Calculated properties

orthorhombic Cu₂Sr₂O₅ (space group Ima2) / DFT (r2SCAN) / Sr 4d partial density of states at the Fermi level per eV per Sr atom 0.009 / Cu 3d partial density of states at the Fermi level per eV per Cu atom 0.37 / O 2p partial density of states at the Fermi level per eV per O atom 0.25
tetragonal Au₅RhLa₈ (space group I-4) / DFT (r2SCAN) / La 5d partial density of states at the Fermi level per eV per La atom 1.54 / La 4f partial density of states at the Fermi level per eV per La atom 0.16 / Rh 4d partial density of states at the Fermi level per eV per Rh atom 0.24 / Au 5d partial density of states at the Fermi level per eV per Au atom 0.087
tetragonal PdCo₂Ta₂ (space group P4/mbm) / DFT (r2SCAN) / Ta 5d partial density of states at the Fermi level per eV per Ta atom 0.40 / Co 3d partial density of states at the Fermi level per eV per Co atom 0.40 / Pd 4d partial density of states at the Fermi level per eV per Pd atom 0.13
tetragonal Ga₇MgAc₂ (space group P-4m2) / DFT (r2SCAN) / Ac 6d partial density of states at the Fermi level per eV per Ac atom 0.36 / Ac 5f partial density of states at the Fermi level per eV per Ac atom 0.096 / Ga 4s partial density of states at the Fermi level per eV per Ga atom 0.055 / Ga 4p partial density of states at the Fermi level per eV per Ga atom 0.18
orthorhombic In₄IrRuLa₂ (space group Amm2) / DFT (r2SCAN) / La 5d partial density of states at the Fermi level per eV per La atom 0.38 / La 4f partial density of states at the Fermi level per eV per La atom 0.055 / Ru 4d partial density of states at the Fermi level per eV per Ru atom 0.53 / Ir 5d partial density of states at the Fermi level per eV per Ir atom 0.25 / In 5s partial density of states at the Fermi level per eV per In atom 0.052 / In 5p partial density of states at the Fermi level per eV per In atom 0.23
tetragonal IrGe₂ (space group I4/mcm) / DFT (r2SCAN) / Ir 5d partial density of states at the Fermi level per eV per Ir atom 0.35 / Ge 4s partial density of states at the Fermi level per eV per Ge atom 0.054 / Ge 4p partial density of states at the Fermi level per eV per Ge atom 0.19
tetragonal IrCaGeSi₂ (space group I4mm) / DFT (r2SCAN) / Ca 3d partial density of states at the Fermi level per eV per Ca atom 0.22 / Ir 5d partial density of states at the Fermi level per eV per Ir atom 0.36 / Ge 4s partial density of states at the Fermi level per eV per Ge atom 0.029 / Ge 4p partial density of states at the Fermi level per eV per Ge atom 0.30 / Si 3p partial density of states at the Fermi level per eV per Si atom 0.25
tetragonal Al₂MnCr₃ (space group P4mm) / DFT (r2SCAN) / Cr 3d partial density of states at the Fermi level per eV per Cr atom 0.58 / Mn 3d partial density of states at the Fermi level per eV per Mn atom 0.40 / Al 3p partial density of states at the Fermi level per eV per Al atom 0.13